DFT results

NiCu3KO6 (#166), double counting: following, kelvin: 600
functional: PBEsol+DMFT at 600 K, paramagnetic
calculated paramagnetic-phase band gap from dynamical mean-field theory: 0.0 eV
mass renormalisation factor within DMFT: 2.4
γ per formula unit (DMFT): 61.5 mJ/(mol K²)
maximum single-axis long-lived local moment of the paramagnetic phase from DMFT: 0.5 Bohr magnetons
maximum DMFT instantaneous local moment √⟨m_z²⟩: 0.89 Bohr magnetons

Ni10LaCa (#191), u: 7.8, double counting: fixed, kelvin: 600
functional: PBEsol+DMFT at 600 K with U = 7.8 eV and a fixed double counting, paramagnetic
calculated paramagnetic-phase band gap from dynamical mean-field theory: 0.0 eV
mass renormalisation factor within DMFT: 1.9
γ per formula unit (DMFT): 82.9 mJ/(mol K²)
maximum single-axis long-lived local moment of the paramagnetic phase from DMFT: 0.3 Bohr magnetons
maximum DMFT instantaneous local moment √⟨m_z²⟩: 1.02 Bohr magnetons

quadruple perovskite Fe4Cu3LaO12, double counting: following, kelvin: 600
functional: PBEsol+DMFT at 600 K, paramagnetic
calculated paramagnetic-phase band gap from dynamical mean-field theory: 0.0 eV
maximum single-axis long-lived local moment of the paramagnetic phase from DMFT: 4.2 Bohr magnetons
maximum DMFT instantaneous local moment √⟨m_z²⟩: 4.28 Bohr magnetons

perovskite FeCaO3 (#62), double counting: following, kelvin: 600
functional: PBEsol+DMFT at 600 K, paramagnetic
calculated paramagnetic-phase band gap from dynamical mean-field theory: 0.0 eV
maximum single-axis long-lived local moment of the paramagnetic phase from DMFT: 3.7 Bohr magnetons
maximum DMFT instantaneous local moment √⟨m_z²⟩: 3.91 Bohr magnetons

RhSrO3 (#221), double counting: following, kelvin: 600
functional: PBEsol+DMFT at 600 K, paramagnetic
calculated paramagnetic-phase band gap from dynamical mean-field theory: 0.0 eV
mass renormalisation factor within DMFT: 1.6
γ per formula unit (DMFT): 18.3 mJ/(mol K²)
maximum single-axis long-lived local moment of the paramagnetic phase from DMFT: 0.5 Bohr magnetons
maximum DMFT instantaneous local moment √⟨m_z²⟩: 1.37 Bohr magnetons

Fe2Co6H (I4/mmm), double counting: fixed, kelvin: 600
functional: PBEsol+DMFT at 600 K with a fixed double counting, paramagnetic
calculated paramagnetic-phase band gap from dynamical mean-field theory: 0.0 eV
maximum single-axis long-lived local moment of the paramagnetic phase from DMFT: 2.5 Bohr magnetons
maximum DMFT instantaneous local moment √⟨m_z²⟩: 2.72 Bohr magnetons

Y4RhC2O (P63/mmc), double counting: fixed, kelvin: 600
functional: PBEsol+DMFT at 600 K with a fixed double counting, paramagnetic
calculated paramagnetic-phase band gap from dynamical mean-field theory: 0.0 eV
mass renormalisation factor within DMFT: 1.1
γ per formula unit (DMFT): 3.6 mJ/(mol K²)
maximum single-axis long-lived local moment of the paramagnetic phase from DMFT: 0.1 Bohr magnetons
maximum DMFT instantaneous local moment √⟨m_z²⟩: 1.16 Bohr magnetons

Heusler InTiAu2, double counting: fixed, kelvin: 600
functional: PBEsol+DMFT at 600 K with a fixed double counting, paramagnetic
calculated paramagnetic-phase band gap from dynamical mean-field theory: 0.0 eV
mass renormalisation factor within DMFT: 1.3
γ per formula unit (DMFT): 6.0 mJ/(mol K²)
maximum single-axis long-lived local moment of the paramagnetic phase from DMFT: 0.3 Bohr magnetons
maximum DMFT instantaneous local moment √⟨m_z²⟩: 1.68 Bohr magnetons

tetragonal CuBa2Tl2O6, double counting: following, kelvin: 600
functional: PBEsol+DMFT at 600 K, paramagnetic
calculated paramagnetic-phase band gap from dynamical mean-field theory: 0.0 eV
mass renormalisation factor within DMFT: 1.5
γ per formula unit (DMFT): 2.5 mJ/(mol K²)
maximum single-axis long-lived local moment of the paramagnetic phase from DMFT: 0.1 Bohr magnetons
maximum DMFT instantaneous local moment √⟨m_z²⟩: 0.73 Bohr magnetons

Fe2Na4O5 (#2), double counting: following, kelvin: 600
functional: PBEsol+DMFT at 600 K, paramagnetic
calculated paramagnetic-phase band gap from dynamical mean-field theory: 3.4 eV
maximum single-axis long-lived local moment of the paramagnetic phase from DMFT: 4.6 Bohr magnetons
maximum DMFT instantaneous local moment √⟨m_z²⟩: 4.67 Bohr magnetons

Zn3Fe (#221), double counting: fixed, kelvin: 600
functional: PBEsol+DMFT at 600 K with a fixed double counting, paramagnetic
calculated paramagnetic-phase band gap from dynamical mean-field theory: 0.0 eV
mass renormalisation factor within DMFT: 4.6
γ per formula unit (DMFT): 72.1 mJ/(mol K²)
maximum single-axis long-lived local moment of the paramagnetic phase from DMFT: 1.5 Bohr magnetons
maximum DMFT instantaneous local moment √⟨m_z²⟩: 2.02 Bohr magnetons

CrCs2Se2 (#72), double counting: following, kelvin: 600
functional: PBEsol+DMFT at 600 K, paramagnetic
calculated paramagnetic-phase band gap from dynamical mean-field theory: 0.0 eV
maximum single-axis long-lived local moment of the paramagnetic phase from DMFT: 4.0 Bohr magnetons
maximum DMFT instantaneous local moment √⟨m_z²⟩: 4.07 Bohr magnetons